First-principles data

MgAg2Zn (Fm-3m) was studied in DFT-r2SCAN, where its Cv(50 K) equals 44.0 J/(mol K), its Cv(100 K) equals 73.2 J/(mol K), its Cv(200 K) equals 91.2 J/(mol K), its Cv(298 K) equals 95.6 J/(mol K), its Cv(600 K) equals 98.8 J/(mol K) and its Cv(1000 K) equals 99.2 J/(mol K).
Within DFT-r2SCAN, Pt5CdSb (P4/mmm) is found to have an E_above_hull of 0.0 meV per atom, a cohesive energy of the solid of 4.89 eV per atom, an electronic density of states at the Fermi level N(EF) of 0.37 per eV per atom, an unrenormalized Sommerfeld coefficient γ0 of 6.02 mJ/(mol K²), a ρ of 16.46 g/cm³ and a formation energy per atom including spin-orbit coupling of -0.270 eV per atom.
In the lab, ZnSe (F-43m) shows a heat capacity of 49 J/(mol K) (300 K). Within DFT-r2SCAN, ZnSe is found to have a Cv(50 K) of 16.4 J/(mol K), a Cv(100 K) of 33.2 J/(mol K), a Cv(200 K) of 44.4 J/(mol K), a Cv(298 K) of 47.4 J/(mol K), a Cv(600 K) of 49.2 J/(mol K) and a Cv(1000 K) of 49.6 J/(mol K).
A (100)-oriented surface of CaRhGa3 (I4mm) (slab thickness = 6.3 Å) was studied in PBEsol+DMFT, where its γel equals 8.135 mJ/(mol K²).